* orthorhombic tantalum metal [Cmmm, orthorhombic]: r²SCAN mean surface energy of the equilibrium shape 2.70 J/m², share of the equilibrium shape on its main form of face 16 %, flatness of the equilibrium shape 1.02, elongation of the equilibrium shape 1.02, sphericity of the equilibrium shape 0.97, formation energy of a 5 nm particle 0.406 eV per atom [experimental value: Ta (bcc, Im-3m): mean surface energy 2.8 J/m²]
* orthorhombic InAg₂Te₃ [Imm2, orthorhombic], face: (1 0 0): r2SCAN+rVV10 (remark: with most of the surface rearranged) mean surface energy of the equilibrium shape 0.38 J/m², flatness of the equilibrium shape 1.07, elongation of the equilibrium shape 1.06, sphericity of the equilibrium shape 0.95, formation energy of a 5 nm particle -0.083 eV per atom, share of the equilibrium shape on {100} 0.0 %
* MnNi2 [Immm]: r²SCAN mean surface energy of the equilibrium shape 2.10 J/m², flatness of the equilibrium shape 1.06, elongation of the equilibrium shape 1.027, sphericity of the equilibrium shape 0.94, formation energy of a 5 nm particle 0.063 eV per atom
* B2 AlIr: r²SCAN mean surface energy of the equilibrium shape 1.99 J/m², flatness of the equilibrium shape 1, elongation of the equilibrium shape 1, sphericity of the equilibrium shape 0.92, formation energy of a 5 nm particle -0.819 eV per atom
* monoclinic Sc₅AsS₄ [C2/m, monoclinic]: r2SCAN+rVV10 mean surface energy of the equilibrium shape 0.828 J/m², flatness of the equilibrium shape 1, elongation of the equilibrium shape 1.01, sphericity of the equilibrium shape 0.81, formation energy of a 5 nm particle -1.911 eV per atom
* Be3Ga2Si6O18 [P6/mcc]: r²SCAN (remark: with most of the surface rearranged) mean surface energy of the equilibrium shape 1.62 J/m², share of the equilibrium shape on its main form of face 55 %, elongation of the equilibrium shape 1, formation energy of a 5 nm particle -2.700 eV per atom